ScInTe$_3$ [R3m, #160] | optB88-vdW | cell volume V (hexagonal axes, Z = 3) 503.1 Å³
ordered AlP$_{0.8}$Sb$_{0.2}$ [R3m, #160] | PBEsol | cell volume (hexagonal axes) 660.3 Å³ | number of atoms in the cell 30 | volume per atom 22.01 Å³
Ti3O5 [C2/m] | r²SCAN+rVV10 | conventional cell volume 178.7 Å³ | number of formula units Z 2 | volume per atom 11.17 Å³
Hf$_4$NiAs [P4/mcc, #124] | BEEF-vdW | cell volume V (Z = 2) 225.5 Å³
Lu$_2$Se$_3$ [C2/m, #12] | PET-OMAD-S (machine-learned potential) | conventional cell volume 524.0 Å³ | number of formula units Z 4
SrBi$_2$O$_3$(TeO$_3$) [R3, #146] | r²SCAN | unit cell volume (hexagonal axes, Z = 3) 525.3 Å³ | volume per atom 17.51 Å³
SrBi4O6Br2 [I4/mmm] | BEEF-vdW | cell volume V 557.4 Å³ | number of formula units Z 2
InGaP$_2$ [Pmc2$_1$, #26] | LDA | cell volume V 177.4 Å³ | number of formula units Z 2
CdTe [Pbca] | r²SCAN+rVV10 | unit cell volume (16 atoms) 559.0 Å³ | volume per atom 34.94 Å³
Zn$_6$S$_5$Se [P$\bar{4}$m2, #115] | PET-OMAD-S (machine-learned potential) | volume of the conventional unit cell (12 atoms) 236.6 Å³ | volume per atom 19.72 Å³
Chevrel phase InMo$_6$Se$_8$ [R$\bar{3}$, #148] | r²SCAN | volume of the conventional unit cell (hexagonal axes) 977.0 Å³ | number of formula units Z 3 | volume per atom 21.71 Å³
Cd3Mg3Se5Te [P3m1] | r²SCAN | unit-cell volume 344.5 Å³ | number of atoms in the cell 12
CaRuRh2Ga4 [R-3m] | r²SCAN | cell volume V (hexagonal axes, 24 atoms) 403.4 Å³
GaAl3N2Sb2 [P3m1] | r²SCAN | unit-cell volume 144.5 Å³ | number of formula units Z 1 | volume per atom 18.06 Å³
NaNiO2 [Cc] | r²SCAN+U | unit cell volume 157.6 Å³ | number of atoms in the cell 16
MgC [R-3m] | r²SCAN+rVV10 | cell volume (hexagonal axes, Z = 96) 2997 Å³
W$_2$Ti$_2$S$_7$Se [Pm, #6] | GFN1-xTB (tight binding) | volume of the unit cell 204.3 Å³ | number of formula units Z 1
K$_4$AgAuSbAs [Cm, #8] | PBEsol | cell volume V 494.7 Å³ | number of formula units Z 2 | volume per atom 30.92 Å³
AgCdAsS$_3$ [Cc, #9] | optB88-vdW | volume of the conventional unit cell (24 atoms) 541.5 Å³
NbCo6Ti5 [Cmmm] | SevenNet-l3i5 (machine-learned potential) | unit cell volume 321.9 Å³ | number of formula units Z 2
RuBe [Pm$\bar{3}$m, #221] | PBE | unit cell volume 21.58 Å³ | number of atoms in the cell 2
CrRh4NiAl2 [P4/mmm] | SevenNet-l3i5 (machine-learned potential) | volume of the unit cell 107.4 Å³ | number of atoms in the cell 8
Sr$_6$Ca$_2$MgTe$_9$ [P$\bar{3}$m1, #164] | r²SCAN | conventional cell volume (Z = 1) 633.4 Å³
LaPd$_2$GeSb [P4/nmm, #129] | vdW-DF3-opt1 | unit cell volume (10 atoms) 207.7 Å³
LiLuO2 [I41/amd] | r²SCAN | cell volume (Z = 4) 190.7 Å³
Mg2Zn2Sn3HgTe8 [C2] | PET-OMAD-S (machine-learned potential) | cell volume V 1152 Å³ | number of formula units Z 2
RaMg$_2$FeH$_8$ [P$\bar{3}$m1, #164] | r²SCAN | cell volume (Z = 1) 128.4 Å³
Ti6TlB11 [Pmmn] | r²SCAN | unit cell volume (72 atoms) 710.6 Å³
Rb$_2$PdAs$_2$ [Cmcm, #63] | PBEsol | unit cell volume 597.5 Å³ | number of formula units Z 4
Cs$_4$RbAuO$_2$S [P4/mmm, #123] | r²SCAN | unit cell volume (9 atoms) 323.2 Å³
antiperovskite Ca$_3$PbO | PBEsol | volume of the conventional unit cell 110.4 Å³ | number of formula units Z 1
LaNi$_3$Si [P4mm, #99] | r²SCAN | unit cell volume (5 atoms) 78.80 Å³